DFT results

Within r2SCAN+U, CoNpO5Sr (C2/c, No. 15) is found to have an electric field gradient (EFG) V_zz at strontium nuclei of 12.6 ×10²¹ V/m², a η_Q(Sr) of 0.23, a size of the Sr NMR quadrupolar coupling C_Q of 92.6 MHz, a highest zero-field quadrupole resonance frequency of the Sr nuclei of 15.4 MHz, an electric field gradient (EFG) V_zz at cobalt nuclei of 3.13 ×10²¹ V/m² and a η_Q(Co) of 0.17.

Within r2SCAN+U, Ca2NiO6W (C2/m, No. 12) is found to have an electric field gradient (EFG) V_zz at calcium nuclei of -2.69 ×10²¹ V/m², a η_Q(Ca) of 0.46, a size of the Ca NMR quadrupolar coupling C_Q of 2.65 MHz, a highest zero-field quadrupole resonance frequency of the Ca nuclei of 0.556 MHz, an electric field gradient (EFG) V_zz at nickel nuclei of 1.13 ×10²¹ V/m² and a η_Q(Ni) of 0.00.

Within r2SCAN+rVV10, Ge2Se3SnY6 (C2/m, No. 12) is found to have an electric field gradient (EFG) V_zz at tin nuclei of 6.92 ×10²¹ V/m², a η_Q(Sn) of 0.28, an electric field gradient (EFG) V_zz at germanium nuclei of -0.62 ×10²¹ V/m², a η_Q(Ge) of 0.32, a size of the Ge NMR quadrupolar coupling C_Q of 2.96 MHz and a highest zero-field quadrupole resonance frequency of the Ge nuclei of 0.490 MHz.

Au2ScZr (P4/mmm, No. 123) was studied in r²SCAN, where its electric field gradient (EFG) V_zz at scandium nuclei equals 1.19 ×10²¹ V/m², its η_Q(Sc) equals 0.00, its size of the Sc NMR quadrupolar coupling C_Q equals 6.31 MHz, its highest zero-field quadrupole resonance frequency of the Sc nuclei equals 1.35 MHz, its electric field gradient (EFG) V_zz at zirconium nuclei equals -3.38 ×10²¹ V/m² and its η_Q(Zr) equals 0.00.

Within r2SCAN+rVV10, C10H12MnN2O8S2 (P21/c) is found to have an electric field gradient (EFG) V_zz at nitrogen nuclei of -7.61 ×10²¹ V/m², a η_Q(N) of 0.21, a size of the N NMR quadrupolar coupling C_Q of 3.76 MHz, a highest zero-field quadrupole resonance frequency of the N nuclei of 3.02 MHz, an electric field gradient (EFG) V_zz at manganese nuclei of 2.69 ×10²¹ V/m² and a η_Q(Mn) of 0.67.

Within r²SCAN, Ca2Ge4Pd3Rh (P-4m2, No. 115) is found to have an electric field gradient (EFG) V_zz at calcium nuclei of 0.80 ×10²¹ V/m², a η_Q(Ca) of 0.22, a size of the Ca NMR quadrupolar coupling C_Q of 0.790 MHz, a highest zero-field quadrupole resonance frequency of the Ca nuclei of 0.168 MHz, an electric field gradient (EFG) V_zz at rhodium nuclei of -0.99 ×10²¹ V/m² and a η_Q(Rh) of 0.00.

Within r²SCAN, BaBi2F11 (Ibam) is found to have an electric field gradient (EFG) V_zz at barium nuclei of -2.50 ×10²¹ V/m², a η_Q(Ba) of 0.98, a size of the Ba NMR quadrupolar coupling C_Q of 14.3 MHz, a highest zero-field quadrupole resonance frequency of the Ba nuclei of 8.22 MHz, an electric field gradient (EFG) V_zz at bismuth nuclei of 30.1 ×10²¹ V/m² and a η_Q(Bi) of 0.10.

Within r2SCAN+rVV10, C16H14Cl2N2O2 (P21/c, No. 14) is found to have an electric field gradient (EFG) V_zz at oxygen nuclei of -15.1 ×10²¹ V/m², a η_Q(O) of 0.26, a size of the O NMR quadrupolar coupling C_Q of 9.32 MHz, a highest zero-field quadrupole resonance frequency of the O nuclei of 2.76 MHz, an electric field gradient (EFG) V_zz at nitrogen nuclei of -7.55 ×10²¹ V/m² and a η_Q(N) of 0.38.